DFT results

compound	theory	remark	valence band discontinuity ΔEv (positive if higher in the film) [eV]	conduction band discontinuity ΔEc (positive if higher in the film) [eV]
GaPO4(10-12) (P3_121)/La2SiO5(010) (P2_1/c)	r2SCAN+rVV10 with HSE06 band edges	-	-2.20	-1.73
TlErS2(0001) (R-3m)/Ge(100) (Fd-3m)	r2SCAN+rVV10 with HSE06 band edges	4f levels left out	-0.435	0.706
Nb2O5(111) (C2/c)/TeO2(110) (P4_12_12)	r2SCAN+rVV10 with HSE06 band edges	-	-1.22	-1.24
Fm-3m BaTe(100) on P4/nmm SnO(001)	r2SCAN+rVV10 with HSE06 band edges	-	-0.139	1.66
Sb2TeSe2(0001) (R3m)/Zr3GeO8(001) (I-42m)	r2SCAN+rVV10 with HSE06 band edges	-	3.42	-1.79
AgI(100) (F-43m)/HgCdTe2(001) (P-4m2) [zincblende (100)]	r2SCAN+rVV10 with dielectric-dependent hybrid r2SCAN band edges	not checked against measurements	-0.64	1.82
SrNb2O6(101) (P2_1/c)/MgF2(101) (P4_2/mnm)	r2SCAN+rVV10 with HSE06 band edges	-	1.93	-3.19
AlGaAs2(112) (P-4m2) [zincblende (110)]/AlInP2(112) (P-4m2) [zincblende (110)], fit 2	r2SCAN+rVV10 with dielectric-dependent hybrid r2SCAN band edges	not checked against measurements	0.43	-0.08
BAs(110) (F-43m)/SrO2(001) (I4/mmm)	r2SCAN+rVV10 with HSE06 band edges	-	0.73	-2.22
Fm-3m BaO(100) on I-42d ZnGeAs2(100)	r2SCAN+rVV10 with HSE06 band edges	-	-2.25	-0.0468
F-43m BP(110) on F-43m SiC(100), fit 2	r2SCAN+rVV10 with HSE06 band edges	-	1.61	1.34
CaWO4(001) (I4_1/a)/KF(100) (Fm-3m)	r2SCAN+rVV10 with HSE06 band edges	-	1.13	-1.69
Ca3Ti2O7(100) (Cmc2_1)/TmOI(001) (P4/nmm)	r2SCAN+rVV10 with HSE06 band edges	4f levels left out	1.25	1.27
6H SiC(0001)B on R-3m RbNdO2(0001)	r2SCAN+rVV10 with HSE06 band edges	4f levels left out	-1.07	-2.95
Bi2GeO5(100) (Cmc2_1)/GdTaO4(001) (P2/c)	r2SCAN+rVV10 with HSE06 band edges	4f levels left out	-0.0662	-2.14
BaZrO3(100) (Pm-3m)/Ba5Sb4(100) (Cmce)	r2SCAN+rVV10 with HSE06 band edges	-	-3.59	0.379